First-principles data

Crystal & Symmetry & Case & Method & Remark & Result \\
\hline
Ca$_3$MgO$_4$ & Cmmm, #65 & oxygen vacancy ($\mathrm{V_{O}}$), site 4h at 0.26 0 0.5 & r²SCAN with HSE06 band edges & further charges may be stable & ZPL position for electron capture by a center of charge +2 3.12 eV; Franck–Condon relaxation energy on electron trapping by the +2 charge state 0.92 eV; mean phonon energy E$_{ph}$ for capture of an electron by the +2 charge state 56 meV; lower bound on the Huang–Rhys factor S for electron capture in charge state +2 16.5; classical electron capture barrier ΔE$_b$ (initial charge +2) 1.30 eV; emission maximum assuming radiative electron capture by a center of charge +2 2.19 eV \\
Bi$_5$Se$_8$ & F$\bar{4}$3m, #216 & - & r²SCAN+rVV10 & - & interband ε$_2$ at 3 eV 20; interband ε$_2$ at 5 eV 11 \\
Ta$_3$Mo$_4$Cr & P4/mmm, #123 & cobalt dopant on a chromium site ($\mathrm{Co_{Cr}}$), 1 in 4 & BEEF-vdW & doubtful: it includes the strain energy of another functional's geometry & substitution energy 0.57 eV \\
VCr$_3$MnSn & P3m1, #156 & double counting: fixed, bands: pbesol, kelvin: 600 & PBEsol+DMFT at 600 K with a fixed double counting & - & magnetic-ion PDOS normalized to the total DOS at the poorer DMFT gap edge (0 when the gap is absent or determined by a wide band) 0.00 % \\
VP(10$\bar{1}$0)/CaO(100) & - & - & r²SCAN+rVV10 & - & closest atomic contact across the interface 2.89 Å; interfacial dipole shift 1.02 eV \\
Cu$_4$Au$_5$Al & P4/mmm, #123 & - & r2SCAN & - & worst-axis ρ$_{0λ}$ 11.7 ×10⁻¹⁶ Ω m² \\
ScTlS$_2$ & R$\bar{3}$m, #166 & - & PET-MAD-S 1.6 (machine-learned potential) & - & c$_{44}$ 28.09 GPa; ν$_{VRH}$ 0.230; longitudinal wave velocity of the polycrystalline aggregate 3.910 km s⁻¹; transverse wave speed c$_T$ in a polycrystalline solid 2.315 km s⁻¹; Debye characteristic temperature from elastic data 266.8 K \\
Ba3GaN3 & P63/m & - & r2SCAN & - & volume 22.9 Å³/atom \\
Mn$_3$Ge & Pmmn, #59 & - & r2SCAN & - & slope of ln(magnetic moment) vs. ln(volume) 1.18 \\
Sr$_6$Sn$_2$ON & Fm$\bar{3}$m, #225 & - & r²SCAN+rVV10 & - & V$_{zz}$ at the Sr nucleus -13.1 ×10²¹ V/m²; η of the EFG at Sr 0.00; magnitude of C$_Q$(Sr) 96.9 MHz; max. NQR freq. (Sr) 16.1 MHz; V$_{zz}$ at the Sn nucleus 0.00 ×10²¹ V/m²; V$_{zz}$ at the O nucleus 0.00 ×10²¹ V/m² \\
Bi$_5$Sb$_7$ & - & (010)-oriented film, about 13 Å thick ({11-20} on the underlying hexagonal axes), with Sn for the outermost Sb & BEEF-vdW & - & DOS within ~0.2 eV of E$_F$ 0.425 states/eV per atom \\
NbV2Ga2 & C2/m & - & r2SCAN & - & Drude plasma frequency 3.36 eV; root mean square (RMS) electron velocity on the Fermi surface 3.65 ×10⁵ m/s; bulk resistivity × electron mean free path 17.0 ×10⁻¹⁶ Ω m²; minimum plasma frequency 2.59 eV; highest plasma frequency ω$_p$ in any direction 3.74 eV; resistivity–mean free path product along the best axis 14.1 ×10⁻¹⁶ Ω m² \\
ordered CdSe$_{0.75}$S$_{0.25}$ & Pmn2$_1$, #31 & - & a fit to the RPA's screening (on r²SCAN's bands) & - & screening wavenumber 1.19 Å⁻¹ \\
GeS(100) on top of BAs(110) & - & - & r²SCAN+rVV10 with HSE06 band edges & - & barrier height for holes going from GeS to BAs -0.39 eV; barrier height for electrons going from BAs to GeS -0.45 eV \\
ordered Mg$_{0.4}$Cd$_{0.2}$Zn$_{0.4}$S & I$\bar{4}$m2, #119 & (100) slab, 7.8 Å film & HSE06 & - & surface ionization potential 6.74 eV \\
MgFe$_2$PdO$_6$ & R3, #146 & - & r²SCAN+U and HSE06 & - & max. polar LO freq. 690 cm^-1 \\
RbTlO$_2$ & R$\bar{3}$m, #166 & holes & r²SCAN + SOC & The undoped crystal's own electrons and holes change the coefficient by 10 μV/K or more up to 10¹⁸ per cm³ at 900 K, and the second set's often at heavier doping and lower temperature too. Those values hang on the gap, and on giving electrons and holes the same relaxation time. r2SCAN usually makes a gap too narrow. HSE06 gives these bands a gap of 2.02 eV & maximum power factor divided by relaxation time at room temperature 42 ×10¹⁰ W/(m K² s); maximum power factor divided by relaxation time at 600 K 62 ×10¹⁰ W/(m K² s); maximum power factor divided by relaxation time at 900 K 66 ×10¹⁰ W/(m K² s) \\
Tl$_4$MoF$_7$ & C2/m, #12 & - & r²SCAN+U & - & electron density-of-states effective mass 2.4 m_e; effective density of states in the conduction band at room temperature 9.1e+19 cm⁻³; CB1–CB2 separation within the CBM spin channel 0.01 eV; effective mass of holes 21 m_e; density of states effective mass of holes 12 m_e; N$_v$ at room temperature 1.1e+21 cm⁻³ \\
RbFeCr2O8 & Pnma & - & HSE06 & - & ε$_{inf}$ 3.82; refraction index 1.95; optical birefringence 0.136; reflectivity below the band gap 0.104; α$_e$ 20.3 Å³ per formula unit \\
La$_2$TeS$_2$ & P$\bar{3}$m1, #164 & (01$\bar{1}$1) slab, terminated by S over La, from the bulk band edges & r²SCAN+rVV10 & - & surface EA 3.33 eV \\
RbBS$_3$ & P2$_1$/c, #14 & - & r2SCAN & - & V$_{zz}$ at the Rb nucleus 2.48 ×10²¹ V/m²; η of the EFG at Rb 0.82; magnitude of C$_Q$(Rb) 8.00 MHz; max. NQR freq. (Rb) 4.42 MHz; V$_{zz}$ at the B nucleus -0.39 ×10²¹ V/m²; η of the EFG at B 0.06 \\
ZnN$_2$H$_4$Te & P2$_1$, #4 & - & r²SCAN+rVV10 & - & first-neighbor distance r(N–H) 1.02 Å; first-neighbor distance r(Zn–N) 2.08 Å; first-neighbor distance r(Zn–Te) 2.60 Å \\
TaAg$_3$ & I4/mmm, #139 & no spin & r2SCAN & - & formation enthalpy 0.49 eV atom⁻¹ \\
Sr$_3$Zn$_2$Ga$_4$ & C2/m, #12 & - & r2SCAN & - & real part of the dielectric function at 633 nm -8.0; Im(ε) at 633 nm 9.1 \\
Ag$_2$Co$_2$TeO$_6$ & C2/m, #12 & - & r²SCAN+SOC & - & calculated E$_{gap}$ 0.40 eV \\
Al$_2$CS & I$\bar{4}$2d, #122 & erbium dopant on an aluminum site ($\mathrm{Er_{Al}}$) & r²SCAN with HSE06 band edges & 4f levels left out & double donor level (+2/+1) above E$_v$ 0.19 eV; double donor level (+2/+1) below E$_c$ 2.34 eV; donor level (+1/0) above E$_v$ 0.88 eV; donor level (+1/0) below E$_c$ 1.65 eV \\
Ge(110)–NbSi$_2$ interface & - & - & r2SCAN & - & energy per unit interface area 1.28 J/m² \\
BaLa$_4$Cr$_4$TiO$_{15}$ & Cmmm, #65 & - & r²SCAN+U & - & pressure coefficient of the band gap dE_g/dP -6.2 meV/GPa; calculated volumetric deformation potential of the energy gap 1.22 eV; slope of ln(magnetic moment) vs. ln(volume) 0.23; K 195 GPa \\
GdIn3 & Pm-3m & - & LDA & - & formation enthalpy -0.52 eV atom⁻¹ \\
RbCu$_4$F$_8$ & C2/m, #12 & - & r²SCAN+U & - & net magnetic moment μ 0.23 Bohr magnetons per atom \\
Hf$_6$Ru$_7$Ga$_{16}$ & Fm$\bar{3}$m, #225 & - & r2SCAN & - & bare Drude plasma energy 2.46 eV; ħω of the lowest plasmon 18.18 eV; negative of the ratio of the real to the imaginary part of the permittivity at 633 nm 0.22; opaque-surface solar absorptance α$_{sol}$ 41 %; VLT (10 nm film) 29 %; average interband contribution to Im(ε) in the 800–2500 nm range 56 \\
Mg$_2$Co & I4/mcm, #140 & - & r2SCAN & - & net magnetic moment μ 0.39 Bohr magnetons per atom \\